{"compound": "(101)-oriented tetragonal Ta3WRu2 surface", "space_group": "P4/mmm, tetragonal", "system": "9.0 Å thick film", "method": "r2SCAN+SOC", "D(E) averaged from about 0.2 eV below to about 0.2 eV above EF [states/eV per atom]": 0.754}
{"compound": "orthorhombic LiYO2", "space_group": "Pnma, orthorhombic", "method": "r²SCAN", "average atomic basin volume of lithium from Bader analysis [Å^3]": 3.1, "average atomic basin volume of yttrium from Bader analysis [Å^3]": 12.6, "average atomic basin volume of oxygen from Bader analysis [Å^3]": 16.9}
{"compound": "tetragonal La2Pd3PtP4", "space_group": "P-4m2, tetragonal", "method": "r²SCAN", "crystal density [g/cc]": 8.44}
{"compound": "Li2HgSiTe4", "space_group": "I-42m", "method": "PET-OMat-S (machine-learned potential)", "frequency of the lowest Γ-point optical mode (negative values denote imaginary frequencies) [1/cm]": 35.12}
{"compound": "orthorhombic LaMg4Ni2", "space_group": "Cmmm, orthorhombic", "method": "r²SCAN", "L* value": 85, "redness (a*)": 0.00, "CIE b*": 0.00, "chroma (C*ab)": 0.00}
{"compound": "amorphous LiNbO3", "method": "r2SCAN+rVV10", "remark": "a learned potential made the glass; this method failed its lab check; its conductivities tend to be low", "Allen-Feldman thermal conductivity at 600 K [W m⁻¹ K⁻¹]": 0.958}
{"compound": "orthorhombic BaMg2O3", "space_group": "Immm, orthorhombic", "method": "r²SCAN", "average Bader charge of Ba [e]": 1.50, "average Bader charge of Mg [e]": 1.73, "average Bader charge of O [e]": -1.65}
{"compound": "tetragonal Sr2FeZrO6", "space_group": "P4/mmm, tetragonal", "method": "r2SCAN+U", "volume-normalised absorption cross-section of a small spherical particle in water over 400–700 nm [μm²/μm³]": 7.5, "volume-normalised absorption cross-section of a small spherical particle in water over 700–1350 nm [μm²/μm³]": 7.8}